First-principles data

Q: What does r²SCAN+SOC give for IrCu2Al3 in P-3m1?
A: The cell volume V is 78.84 Å³ and the number of atoms in the cell is 6.

Task: estimate the sX-LDA result for InAl3P3Sb in P3m1.
Answer: cell volume V (8 atoms) 184.7 Å³

Task: estimate the r²SCAN result for Zr5OsTe3 in Pnma.
Answer: cell volume V (Z = 4) 992.5 Å³

Q: What does GGA-PBE give for NaLi3Ge8N12 in Cm?
A: The cell volume V (48 atoms) is 566.7 Å³ and the volume per atom is 11.81 Å³.

Q: What does GGA-PBEsol give for PbZn3TeS3 in Pm?
A: The cell volume V is 189.4 Å³ and the number of formula units Z is 1.

Task: estimate the DFT-LDA result for MoNi3 in Pmmn.
Answer: cell volume V (Z = 2) 89.30 Å³ and volume per atom 11.16 Å³

Task: estimate the r²SCAN result for BiMg2VO6 in Cmcm.
Answer: cell volume V (Z = 4) 530.4 Å³

Task: estimate the r²SCAN result for MgTi2C in R-3m.
Answer: cell volume V (hexagonal axes) 184.3 Å³ and number of formula units Z 3

Task: estimate the r²SCAN result for PdPtCuAl in F-43m.
Answer: cell volume V 218.6 Å³, number of atoms in the cell 16 and volume per atom 13.66 Å³

Task: estimate the PET-MAD-S 1.6 (machine-learned potential) result for NaAlTe2 in P-4m2.
Answer: cell volume V 136.3 Å³ and number of atoms in the cell 4

Q: What does SevenNet-0 (machine-learned potential) give for Y2ScCu9 in R-3m?
A: The cell volume V (hexagonal axes, Z = 3) is 559.4 Å³.

Q: What does SevenNet-l3i5 (machine-learned potential) give for Li2MnN2 in P-3m1?
A: The cell volume V is 42.64 Å³, the number of formula units Z is 1 and the volume per atom is 8.528 Å³.

Q: What does PET-OMAD-S (machine-learned potential) give for RuCu in R-3m?
A: The cell volume V (hexagonal axes) is 75.69 Å³ and the number of atoms in the cell is 6.

Q: What does PBE+D4 give for B4SbP3 in P-43m?
A: The cell volume V is 102.6 Å³ and the number of atoms in the cell is 8.

Q: What does PET-MAD-S 1.6 (machine-learned potential) give for KBi2 in Fd-3m?
A: The cell volume V is 861.3 Å³, the number of atoms in the cell is 24 and the volume per atom is 35.89 Å³.

Q: What does PET-OMAD-S (machine-learned potential) give for WMo3Ru4 in P-6m2?
A: The cell volume V is 114.8 Å³ and the number of formula units Z is 1.

Task: estimate the r²SCAN+rVV10 result for HfTiInN in P-3m1.
Answer: cell volume V 123.4 Å³, number of formula units Z 2 and volume per atom 15.43 Å³

Q: What does MS1 give for TiRuRhTl in F-43m?
A: The cell volume V (Z = 4) is 252.0 Å³ and the volume per atom is 15.75 Å³.

Q: What does r²SCAN give for SnB3 in R-3m?
A: The cell volume V (hexagonal axes) is 289.2 Å³ and the number of atoms in the cell is 24.

Q: What does BEEF-vdW give for RuPt3 in Pmmm?
A: The cell volume V is 61.52 Å³, the number of formula units Z is 1 and the volume per atom is 15.38 Å³.

Task: estimate the rev-vdW-DF2 result for Bi2AuAlSe5 in P3m1.
Answer: cell volume V 222.0 Å³ and number of atoms in the cell 9

Q: What does PET-MAD-S 1.6+D3(BJ) (machine-learned potential) give for ZrW2O8 in C2/m (remark: doubtful: it relaxed to a cell whose proportions differ from the given one's by over 8%)?
A: The cell volume V is 328.4 Å³ and the number of atoms in the cell is 22.

Task: estimate the r²SCAN result for Y2Co3Si5 in C2/c.
Answer: cell volume V 585.2 Å³ and number of atoms in the cell 40

Q: What does HSE06+D3(BJ) give for TaWV2S8 in Pmm2?
A: The cell volume V is 204.2 Å³ and the number of formula units Z is 1.